SnB12Cl12 (space group Cm)
functional: DFT-r2SCAN
volume of the conventional unit cell: 1064 Å³
number of formula units Z: 2
volume per atom: 21.29 Å³